DFT results

| compound | symmetry | system | theory | remark | result | expt. |
|---|---|---|---|---|---|---|
| Ta3Ag on amorphous HfO2 | - | - | r²SCAN with HSE06 band edges | a learned potential made the glass; doubtful | barrier height Φ$_{Bp}$ 4.138 eV | - |
| Mg$_{3}$Sc$_{4}$Cu | P4/mmm | - | SevenNet-0 (machine-learned potential) | doubtful: it relaxed to a cell whose proportions differ from the given one's by over 8%; without LO-TO splitting | maximum zone-center phonon frequency (no LO-TO splitting) 189 cm-1 | - |
| ZrIBr$_{2}$ | Ama2 | - | r²SCAN+rVV10 | - | 4d-projected electron count per Zr site in the occupied bands 2.8; 5p-projected electron count per I site in the occupied bands 5.2; I 5p-band center vs. VBM (occupied states) -3.99 eV; 4p-projected electron count per Br site in the occupied bands 5.3; Br 4p-band center vs. VBM (occupied states) -4.82 eV | - |
| PaCoNi$_{2}$Be$_{2}$ | Cmmm | - | r²SCAN | - | average volume per atom 12.0 Å3/atom | - |
| Sr$_{2}$PdAuN | P4/mmm | - | HSE | - | max abs(m) in N atomic spheres 0.34 μ_B; max abs(m) in Pd atomic spheres 0.29 μ_B | - |
| C$_{4}$H$_{6}$O$_{2}$S$_{2}$ | P$\bar{1}$ | at 4.5 gigapascals | HSE06+D3 | - | computed direct band gap 3.752 eV | - |
| Ru2Co2Ni | I4mm | - | PBEsol+DMFT | - | maximum long-time d-shell magnetic moment in the paramagnetic phase 0.457 μ_B; largest equal-time local magnetic moment of any d shell 1.573 μ_B; m*/m$_{band}$ 1.597 | - |
| Nb$_{3}$Ir | Pm$\bar{3}$n | - | r²SCAN | - | cohesive energy 7.09 eV/atom | - |
| Ta$_{3}$B$_{2}$ | P4/mbm | (201) surface | r²SCAN | - | γ$_{surf}$ 3.26 J/m2 | - |
| Cd$_{2}$Sn$_{2}$PSb$_{3}$ | C2 | - | GGA-PBEsol | - | average volume per atom 31.7 Å3/atom | - |
| Y$_{2}$IrZnC | P4/mmm | - | r²SCAN | - | imaginary part of the dielectric constant due to interband transitions at 3 eV 13; imaginary part of the dielectric constant due to interband transitions at 5 eV 5.0 | - |
| MgMn$_{4}$Pd$_{15}$ | P4/mmm | - | r²SCAN | - | bare plasma frequency ω$_{pl}$ 4.17 eV; root-mean-square Fermi velocity 3.40 ×10⁵ m/s; resistivity–mean free path product (ρλ) 12.1 ×10⁻¹⁶ Ω m²; smallest intraband plasma frequency 3.30 eV; largest intraband plasma frequency 4.55 eV; product of resistivity and electron mean free path along the most favourable axis 10.3 ×10⁻¹⁶ Ω m² | - |
| Zr$_{4}$CS | C2/m | - | r²SCAN | elastically unstable | elastic constant C$_{44}$ 98.6 GPa; elastic constant C$_{55}$ 93.4 GPa; elastic constant C$_{66}$ -0.5 GPa; elastic constant C$_{15}$ -6.2 GPa; elastic constant C$_{25}$ 24.1 GPa; elastic constant C$_{35}$ -19.6 GPa | - |
| Na$_{3}$InSb$_{2}$ | P2$_{1}$/c | - | r²SCAN+rVV10 | - | CBM effective mass 0.52 mₑ | - |
| MnInWO$_{6}$ | P4$_{2}$nm | - | r²SCAN+U | - | d$_{NN}$(W–O) 1.85 Å; d$_{NN}$(Mn–O) 1.95 Å; d$_{NN}$(In–O) 2.12 Å | - |
| MnCo$_{5}$Ga$_{2}$ | I4/mmm | (114) surface | r²SCAN | - | γ$_{surf}$ 2.03 J/m2 | - |
| BaZrP2 | Pmmn | - | r²SCAN | - | average volume per atom 28.3 Å3/atom | - |
| Ba$_{2}$Ag$_{3}$Zn$_{4}$Al | P$\bar{4}$m2 | - | r²SCAN | - | elastic constant C$_{11}$ 80.5 GPa; elastic constant C$_{12}$ 23.4 GPa; elastic constant C$_{13}$ 46.1 GPa; elastic constant C$_{33}$ 61.0 GPa; elastic constant C$_{44}$ 16.8 GPa; elastic constant C$_{66}$ 3.3 GPa | - |
| Bi$_{2}$MgSe$_{4}$ | Fd$\bar{3}$m | - | r²SCAN+rVV10 | - | average Bi Bader charge 1.22 e; average Mg Bader charge 1.65 e; average Se Bader charge -1.02 e | - |
| Li$_{2}$CaHfF$_{8}$ | I$\bar{4}$ | - | r²SCAN | - | average Li vibrational frequency ω$_{av}$ 400 cm-1; average Ca vibrational frequency ω$_{av}$ 239 cm-1; average Hf vibrational frequency ω$_{av}$ 168 cm-1; average F vibrational frequency ω$_{av}$ 308 cm-1 | - |
| YGe$_{2}$TaO$_{8}$ | I$\bar{4}$m2 | +3% [001] uniaxial strain | HSE03 | - | computed VBM–CBM gap 4.80 eV | - |
| LiGa$_{2}$Al$_{4}$SnAs$_{7}$ | R3m | temperature: 300 | Boltzmann equation in the hybrid HSE06 | - | average frequency-normalised phonon broadening at room temperature at the HSE06 level 0.7 %; wave-like tunneling fraction of κ$_{L}$ at room temperature from the Boltzmann transport equation with HSE06 0.75 % | - |
| glassy TaLaHfO$_{x}$ (Ta:La:Hf = 50:31:19) | - | - | r²SCAN+rVV10 | a learned potential made the glass; this method failed its lab check; its conductivities tend to be low | thermal conductivity at room temperature from Allen-Feldman theory 0.687 W/mK; thermal diffusivity coefficient at room temperature 0.305 mm²/s | - |
| La2Ce2O5Se2 | I4/mmm | - | HSE | - | computed VBM–CBM gap 1.64 eV | - |
| SrLaPd$_{4}$In$_{2}$ | P$\bar{6}$m2 | (10$\bar{1}$1) surface, terminated by Pd over Pd | r²SCAN | - | E$_{vac}$ − E$_{F}$ 4.10 eV | - |
| ilmenite-type MgSnO$_{3}$ | R$\bar{3}$ | (0001) surface, terminated by Mg over 3 O | r²SCAN | - | γ$_{surf}$ 1.06 J/m2 | - |
| Pt(111) on Si2N2O(010) (sinoite structure) | - | - | r²SCAN+rVV10 | this method failed its lab check | ideal work of separation 2.14 J/m2; work of adhesion (capped at twice the metal surface energy) 2.14 J/m2; Young–Dupré contact angle 89 degrees | - |
| BaSr$_{2}$S$_{3}$ | P$\bar{3}$m1 | - | r²SCAN+rVV10 | - | elastic shear modulus 32.1 GPa; Young's modulus 79.7 GPa; Poisson's ratio (μ) 0.24; density 3.91 g/cm³; bulk modulus of elasticity 51.4 GPa; universal elastic anisotropy (A$_{U}$) 0.70 | - |
| SrGa$_{2}$O$_{4}$ | C2 | - | HSE | - | computed direct band gap 4.66 eV; bandgap calculated with spin–orbit coupling (SOC) 4.66 eV | SrGa2O4 (phase not stated): optical gap 4.7 eV (optical absorption) |
| YNi$_{5}$Si$_{2}$ | Immm | - | r²SCAN | - | unscreened Drude plasma energy 3.36 eV; lowest principal unscreened plasma frequency 2.93 eV; ħω of the lowest plasmon 17.92 eV; LSPR quality factor −ε′/ε″ (λ = 633 nm) 0.43; solar absorptance of an opaque sample 38 %; T$_{lum}$ (film thickness 10 nm) 29 % | - |
| Hf$_{2}$Rh$_{3}$In | P4/mmm | - | r²SCAN | - | ΔH$_{f}$ -0.83 eV/atom | - |
| MgNi$_{4}$Zn | F$\bar{4}$3m | - | r²SCAN | - | elastic constant C$_{11}$ 227 GPa; elastic constant C$_{12}$ 121 GPa; elastic constant C$_{44}$ 78.4 GPa | - |